AgZn4Ga3 in C2/m was studied in r²SCAN, where its electrons per atom (filled shells, Ga 4p) equals 2.7 and its band centre from the Fermi level (filled shells, Ga 4p) equals -3.96 eV.